{"compound": "triclinic V2OF5", "space_group": "P1, #1", "method": "r²SCAN+U", "G [GPa]": 42.5, "E [GPa]": 87.0, "Poisson ratio": 0.02, "theoretical density [g/cm^3]": 3.54, "B [GPa]": 24.4, "AU": 3.1}
{"compound": "monoclinic La2Al2Ge2C", "space_group": "C2/m, #12", "method": "DFT (r2SCAN)", "imaginary part of the interband dielectric function at 0.5 eV": 8.9, "imaginary part of the interband dielectric function at 0.75 eV": 8.2, "imaginary part of the interband dielectric function at 1 eV": 14, "imaginary part of the interband dielectric function at 1.25 eV": 15, "imaginary part of the interband dielectric function at 1.5 eV": 17, "imaginary part of the interband dielectric function at 2 eV": 17}
{"compound": "tetragonal GdCdAsO", "space_group": "P4/nmm, #129", "method": "LC-ωPBE", "calculated VBM–CBM gap [eV]": 5.96}
{"compound": "orthorhombic WFe14Ge", "space_group": "Cmmm, #65", "method": "r²SCAN + SOC", "μ₀M_spin [T]": 2.10}
{"compound": "monoclinic Pb8O5(AsO4)2", "space_group": "C2/m, #12", "method": "DFT (r2SCAN)", "mean atoms-in-molecules (AIM) basin volume for Pb [Å3]": 25.7, "mean atoms-in-molecules (AIM) basin volume for As [Å3]": 8.0, "mean atoms-in-molecules (AIM) basin volume for O [Å3]": 14.9}
{"compound": "LiNbCl6", "space_group": "R-3", "system": "Ti on Nb's site", "method": "r²SCAN+rVV10 with HSE06 band edges", "remark": "The perfect crystal gains by a distortion that a defect or a carrier set off in another calculation, so it is probably unstable at 0 K, and these numbers are for the undistorted form", "spectral width of the emission at T = 300 K (e⁻ capture, initial q = 0) [eV]": 0.68}
{"compound": "hexagonal Nb2NiAl3", "space_group": "P6_3/mmc, #194", "method": "DFT-PBEsol", "density of states within about 0.4 eV of the Fermi energy [states/eV per atom]": 0.485, "G_VRH [GPa]": 113.3, "E_VRH [GPa]": 277.4, "elastic modulus C11 [GPa]": 316.8, "elastic modulus C12 [GPa]": 70.63, "elastic modulus C13 [GPa]": 106.0}
{"compound": "PtAu2F8", "space_group": "P21/c", "method": "DFT (r2SCAN)", "number of electrons in occupied 5d states per Pt atom": 7.4, "platinum 5d band centre (filled states only, valence band top at zero) [eV]": -4.08, "number of electrons in occupied 5d states per Au atom": 9.2, "gold 5d band centre (filled states only, valence band top at zero) [eV]": -2.22, "number of electrons in occupied 2p states per F atom": 5.5, "fluorine 2p band centre (filled states only, valence band top at zero) [eV]": -4.31}
{"compound": "orthorhombic MgHfZnIn", "space_group": "Pmmm, #47", "method": "DFT (r2SCAN)", "average imaginary part of the interband relative permittivity (800–2500 nm)": 21}
{"compound": "GaOCl", "space_group": "Pmmn", "method": "r²SCAN+rVV10", "average second-order on-site IFC of Ga atoms [N/m]": 240, "average second-order on-site IFC of O atoms [N/m]": 235, "average second-order on-site IFC of Cl atoms [N/m]": 103}
{"compound": "orthorhombic Sc4CP2", "space_group": "Pbam, #55", "method": "DFT (r2SCAN)", "B0 [GPa]": 106}
{"compound": "MnGa2O4", "space_group": "Imma", "method": "Boltzmann equation in r²SCAN+U", "coherence fraction κC/κL at 300 K (r2SCAN+U, BTE) [%]": 2.82, "average phonon linewidth-to-frequency ratio at 300 K from the Boltzmann transport equation with r2SCAN+U [%]": 1.89}
{"compound": "InMo2Se4", "space_group": "R-3m", "system": "spin-orbit: if heavy", "method": "isotropic Eliashberg theory in r²SCAN", "Tc (iso. Eliashberg, r2SCAN, incl. any SOC correction) [K]": 4.9}
{"compound": "triclinic C28H16N4O2S2", "space_group": "P-1, #2", "method": "r²SCAN+rVV10", "distance to the convex hull [meV/atom]": 319, "cohesive energy Ec [eV per atom]": 5.40, "theoretical density [g/cm^3]": 1.54}
{"compound": "amorphous Fe60Co29Nb11", "method": "DFT (r2SCAN)", "remark": "a learned potential made the glass; some cells are partly ordered; this method failed its lab check", "phononic thermal conductivity kph at 300 K [W/(m K)]": 0.93}
{"compound": "Hf2SnGeO8", "space_group": "Cmm2", "method": "PET-OMat-S (machine-learned potential)", "min. optical phonon freq. at Γ (imag. as negative) [cm-1]": 87.57}
{"compound": "monoclinic Ca2BiIrO6", "space_group": "P2_1/c, #14", "method": "DFT (r2SCAN)", "number of electrons in occupied 2p states per O atom": 5.1, "band center ε_2p − EF of occupied O states [eV]": -3.83}
{"compound": "monoclinic C12H28Cd3N30O2", "space_group": "C2, #5", "method": "hybrid DFT (HSE06)", "calculated VBM–CBM gap [eV]": 4.23}
{"compound": "Ti3Te2Se2", "space_group": "C2/m", "method": "DFT (r2SCAN)", "C46 [GPa]": 1.7}
{"compound": "BaAgPuO5", "space_group": "C2/c", "method": "r²SCAN shifted to the HSE06 gap", "RI at 589 nm (vibration direction 22° from a)": 2.39, "n(589 nm) at 48° from c": 2.72, "RI at 589 nm (along b)": 2.76}
{"compound": "cubic NaBrO3", "space_group": "P2_13, #198", "method": "DFT (r2SCAN)", "bulk modulus divided by modulus of rigidity": 1.73, "longitudinal acoustic velocity [km/s]": 4.13, "transverse elastic wave velocity vt [km/s]": 2.36, "Debye-averaged speed of sound [km/s]": 2.62, "Debye temperature (ΘD) [K]": 318, "theoretical minimum κL [W/(m K)]": 0.82, "experiment": "longitudinal speed of sound 4 km/s (298 K), transverse speed of sound 2.235 km/s (cubic, single crystal, 298 K, Hill average of single-crystal constants, adiabatic, ultrasonic pulse), Debye temperature 300 K (300 K, from elastic constants, Hill average from single-crystal elastic constants, ultrasonic pulse)"}
{"compound": "monoclinic YIn2GeTe4", "space_group": "P2/m, #10", "method": "r²SCAN+rVV10", "C46 [GPa]": 14.4}
{"compound": "Ba2MgC6O6N6", "space_group": "R-3", "system": "at 600 K", "method": "DFT (r2SCAN)", "third-order anharmonic force in classically sampled thermal configurations as a percent of the harmonic force": 16, "4ph percentage of the scattering rate of heat-carrying modes": 13, "tunnelling contribution as a percentage of thermal conductivity": 20}
{"compound": "trigonal Bi2Mg4O9", "space_group": "P-3c1, #165", "system": "Ni substitutional on Mg (NiMg), site 4d, (x, y, z) = (1/3, 2/3, 0.02), μi set by the compound's decomposition phases", "method": "r²SCAN with HSE06 band edges", "defect formation energy of the +2 charge state for EF at the valence band edge [eV]": -2.09, "defect formation energy of the 0 charge state for EF at the valence band edge [eV]": 1.08}
{"compound": "melt-quenched amorphous Ge0.29Se0.46S0.25", "method": "r²SCAN+rVV10", "remark": "a learned potential made the glass", "average Born dynamical charge of germanium [e]": 2.43, "average Born dynamical charge of sulfur [e]": -1.26, "average Born dynamical charge of selenium [e]": -0.82}
{"compound": "Pd8SiTe2", "space_group": "C2/m", "method": "DFT (r2SCAN)", "hyperbolic spectral bandwidth Δ(ħω) [eV]": 0.00, "average imaginary part of the interband relative permittivity (800–2500 nm)": 36}
{"compound": "hexagonal LaHfGe3", "space_group": "P6_3/mmc, #194", "method": "DFT (r2SCAN)", "R at λ = 450 nm [%]": 51, "R at λ = 550 nm [%]": 51, "R at λ = 633 nm [%]": 52, "R at λ = 650 nm [%]": 50}
{"compound": "monoclinic Sb3O4Cl", "space_group": "P2/c, #13", "method": "DFT (r2SCAN)", "distance to the convex hull [meV/atom]": 4, "cohesive energy Ec [eV per atom]": 3.91, "theoretical density [g/cm^3]": 5.26, "SOC-corrected formation energy [eV per atom]": -1.357}
{"compound": "Ca5Au2O8", "space_group": "I4/mmm", "method": "DFT (r2SCAN)", "cell volume per atom [Å3/atom]": 13.1}
{"compound": "monoclinic K2Y2UTe6", "space_group": "C2/m, #12", "method": "r²SCAN+rVV10", "unsigned on-site spin magnetic moment (U, w/ SOC) [μ_B]": 2.02}
{"compound": "hexagonal Y3PtAl3Sn2", "space_group": "P-62m, #189", "method": "DFT (r2SCAN)", "cell volume per atom [Å3/atom]": 21.9}
{"compound": "orthorhombic Ca2Si(001)/PbFCl-type LaSF(001) interface", "method": "r²SCAN+rVV10", "ideal work of separation [J m-2]": 0.86, "shortest interatomic distance across the interface [angstrom]": 2.70, "interface dipole potential step ΔV [eV]": -1.51}